First-principles data

We ran HSEsol on NiWSe4 (P2/c) and found that its unit cell volume is 218.1 Å³ and its number of atoms in the cell is 12.
When PbMnF6 (R-3) is calculated with DFT (r2SCAN), the unit cell volume (hexagonal axes) is 348.8 Å³ and the number of formula units Z is 3.
When Ag2GeS3 (Cmc21) is calculated with r2SCAN+rVV10, the unit cell volume is 526.6 Å³ and the number of atoms in the cell is 24.
We ran r2SCAN+D3(BJ) on wurtzite InP and found that its unit cell volume is 101.5 Å³, its number of atoms in the cell is 4 and its volume per atom is 25.38 Å³.
We ran TPSS on TiSi2C3 (P63mc) and found that its unit cell volume is 135.7 Å³ and its number of formula units Z is 2.
When In4Ga3As7 (R3m) is calculated with DFT (PBEsol), the unit cell volume (hexagonal axes) is 1084 Å³ and the number of atoms in the cell is 42.
When MnCoCuSn (F-43m) is calculated with DFT (r2SCAN), the unit cell volume is 229.0 Å³ and the number of formula units Z is 4.
We ran DFT (r2SCAN) on MgHfAs2 (P-3m1) and found that its unit cell volume (Z = 1) is 82.44 Å³.
We ran DFT (r2SCAN) on Pb2BiTaO6 (P4/mmm) and found that its unit cell volume (10 atoms) is 152.6 Å³.
When MgSiBP3 (Cc) is calculated with DFT (r2SCAN), the unit cell volume is 415.7 Å³, the number of formula units Z is 4 and the volume per atom is 17.32 Å³.
We ran DFT (PBEsol) on Ni2Ga2Si (P-3m1) and found that its unit cell volume (5 atoms) is 64.80 Å³.
We ran DFT (r2SCAN) on Sr3FeVReO9 (P4mm) and found that its unit cell volume is 178.9 Å³ and its number of formula units Z is 1.
When LiSr2Mg2As3 (P63/mmc) is calculated with r2SCAN+rVV10, the unit cell volume (Z = 2) is 388.5 Å³.
When LiScPdGe (F-43m) is calculated with DFT (PBEsol), the unit cell volume is 239.3 Å³, the number of atoms in the cell is 16 and the volume per atom is 14.95 Å³.
We ran DFT (r2SCAN) on CsAuH2 (P4/mmm) and found that its unit cell volume is 93.76 Å³ and its number of atoms in the cell is 4.
We ran PET-MAD-S 1.6 (machine-learned potential) on ordered Ge1.5Sn1.5P4 (P-6) and found that its unit cell volume is 370.3 Å³ and its number of atoms in the cell is 14.
We ran PBEsol+D3(BJ) on NaAuS2 (P4/mbm) and found that its unit cell volume is 157.1 Å³ and its number of atoms in the cell is 8.
We ran DFT (LDA) on GeSiC2 (P3m1) and found that its unit cell volume is 43.73 Å³ and its number of formula units Z is 1.
When MgHfIrGa (F-43m) is calculated with vdW-DF2, the unit cell volume is 289.6 Å³ and the number of atoms in the cell is 16.
When Tl2SnS3 (Cmcm) is calculated with DFT (r2SCAN), the unit cell volume is 678.7 Å³, the number of atoms in the cell is 24 and the volume per atom is 28.28 Å³.
We ran DFT (r2SCAN) on Ca3PtZn (P21/c) and found that its unit cell volume (Z = 4) is 534.6 Å³.
When HoPd2Al3 (P6/mmm) is calculated with DFT (r2SCAN), the unit cell volume is 103.7 Å³ and the number of atoms in the cell is 6.
When InSbS (Pm) is calculated with r2SCAN+D3(BJ), the unit cell volume (Z = 2) is 184.9 Å³ and the volume per atom is 30.82 Å³.
When CaAl2Cu4 (I4/mmm) is calculated with DFT (r2SCAN), the unit cell volume (Z = 2) is 208.3 Å³.